[HSE06 + SOC] bismuth oxyselenide (I4/mmm), free carriers (electrons): max. power factor/τ (Seebeck magnitude ≥ 100 μV/K, T = 300 K) = 2.2 ×10¹⁰ W/(m K² s), max. power factor/τ (Seebeck magnitude ≥ 100 μV/K, T = 600 K) = 8.6 ×10¹⁰ W/(m K² s), max. power factor/τ (Seebeck magnitude ≥ 100 μV/K, T = 900 K) = 30 ×10¹⁰ W/(m K² s)
[r²SCAN + SOC] ordered Hg0.5Cd0.5S (P-4m2), free carriers (electrons) (remark: The undoped crystal's own electrons and holes change the coefficient by 10 μV/K or more up to 10¹⁸ per cm³ at 900 K, and the second set's often at heavier doping and lower temperature too. Those values hang on the gap, and on giving electrons and holes the same relaxation time. r2SCAN usually makes a gap too narrow. HSE06 gives these bands a gap of 1.22 eV): peak thermoelectric power factor per relaxation time at room temperature = 1.1 ×10¹⁰ W/(m K² s), peak thermoelectric power factor per relaxation time at 600 K = 3.1 ×10¹⁰ W/(m K² s), peak thermoelectric power factor per relaxation time at 900 K = 5.7 ×10¹⁰ W/(m K² s)
[r²SCAN + SOC] boron thiophosphate (I222), free carriers (electrons): peak thermoelectric power factor per relaxation time at room temperature = 8.1 ×10¹⁰ W/(m K² s), peak thermoelectric power factor per relaxation time at 600 K = 19 ×10¹⁰ W/(m K² s), peak thermoelectric power factor per relaxation time at 900 K = 32 ×10¹⁰ W/(m K² s)
[HSE06 + SOC] skippenite (Bi2TeSe2), free carriers (electrons): peak thermoelectric power factor per relaxation time at room temperature = 1.8 ×10¹⁰ W/(m K² s), peak thermoelectric power factor per relaxation time at 600 K = 5.8 ×10¹⁰ W/(m K² s), peak thermoelectric power factor per relaxation time at 900 K = 13 ×10¹⁰ W/(m K² s)
[r²SCAN + SOC] Y2ZnS4 (Fd-3m), hole transport (remark: The undoped crystal's own electrons and holes change the coefficient by 10 μV/K or more up to 10¹⁸ per cm³ at 900 K, and the second set's often at heavier doping and lower temperature too. Those values hang on the gap, and on giving electrons and holes the same relaxation time. r2SCAN usually makes a gap too narrow. HSE06 gives these bands a gap of 1.61 eV): peak thermoelectric power factor per relaxation time at room temperature = 11 ×10¹⁰ W/(m K² s), peak thermoelectric power factor per relaxation time at 600 K = 33 ×10¹⁰ W/(m K² s), peak thermoelectric power factor per relaxation time at 900 K = 50 ×10¹⁰ W/(m K² s)
[HSE06 + SOC] Y2MoO6 (C2/c), electrons (remark: The electrons are so heavy that they may hop rather than move in bands, which the calculation assumes): peak thermoelectric power factor per relaxation time at room temperature = 5.2 ×10¹⁰ W/(m K² s), peak thermoelectric power factor per relaxation time at 600 K = 6.0 ×10¹⁰ W/(m K² s)
[r²SCAN + SOC] BaCa2BiAs (P4mm), free carriers (electrons): max. power factor/τ (Seebeck magnitude ≥ 100 μV/K, T = 300 K) = 4.6 ×10¹⁰ W/(m K² s), max. power factor/τ (Seebeck magnitude ≥ 100 μV/K, T = 600 K) = 23 ×10¹⁰ W/(m K² s)
[r²SCAN + SOC] C12H12CdCl2N2O2 (P-1), free carriers (electrons): peak thermoelectric power factor per relaxation time at room temperature = 5.3 ×10¹⁰ W/(m K² s), peak thermoelectric power factor per relaxation time at 600 K = 7.8 ×10¹⁰ W/(m K² s), peak thermoelectric power factor per relaxation time at 900 K = 8.5 ×10¹⁰ W/(m K² s)
[r²SCAN + SOC] SrNb2V2O11 (Cm), free carriers (electrons): max. power factor/τ (Seebeck magnitude ≥ 100 μV/K, T = 300 K) = 7.5 ×10¹⁰ W/(m K² s)
[r²SCAN + SOC] chalcopyrite magnesium germanium arsenide, free carriers (electrons): max. power factor/τ (Seebeck magnitude ≥ 100 μV/K, T = 300 K) = 18 ×10¹⁰ W/(m K² s)
[r²SCAN + SOC] perovskite bismuth indate (Pna21), free carriers (electrons): peak thermoelectric power factor per relaxation time at room temperature = 14 ×10¹⁰ W/(m K² s), peak thermoelectric power factor per relaxation time at 600 K = 23 ×10¹⁰ W/(m K² s), peak thermoelectric power factor per relaxation time at 900 K = 26 ×10¹⁰ W/(m K² s)
[HSE06 + SOC] ZnIn2Se2S2 (P1), holes: peak thermoelectric power factor per relaxation time at room temperature = 8.1 ×10¹⁰ W/(m K² s), peak thermoelectric power factor per relaxation time at 600 K = 28 ×10¹⁰ W/(m K² s), peak thermoelectric power factor per relaxation time at 900 K = 50 ×10¹⁰ W/(m K² s)